First-principles data

## TiAl3-type TaGa₃
LDA results
total magnetic moment: 0.00 μB per formula unit

## PbMn₂O₆ in P3̄1m, No. 162
r2SCAN+U results
total magnetic moment: 0.00 μB per formula unit